Computed values

formula  symmetry  system  theory  result
sinoite (N2OSi2)  -  Na_Si defect  HSE06 hybrid DFT  ZPL of the conduction-band-to-defect transition (initial charge state -2) 3.56 eV; Franck–Condon relaxation energy on electron trapping by the -2 charge state 1.57 eV; emission peak energy for radiative electron capture in charge state -2 2.00 eV; PL band width W(300 K) for electron capture by the -2 state 0.86 eV
TaVO5  Pnma  (100) surface, ending in O over V  r2SCAN meta-GGA  surface energy γ 0.6 J m⁻²
BHf3In(110) surface  Pm-3m, #221  terminated by half a plane of Hf, with HfInB beneath  r2SCAN meta-GGA  surface energy γ 2.3 J m⁻²
Cd2TeS  P-4m2  -  HSE06 with spin–orbit coupling  intrinsic a-axis conductivity normalised by the relaxation time τ at 600 K 3.5e-05 ×10¹⁸ per Ω m s; intrinsic a-axis conductivity normalised by the relaxation time τ at 900 K 0.0030 ×10¹⁸ per Ω m s; undoped conductivity σ along lattice vector c divided by scattering time τ at 600 K 3.2e-05 ×10¹⁸ per Ω m s; undoped conductivity σ along lattice vector c divided by scattering time τ at 900 K 0.0028 ×10¹⁸ per Ω m s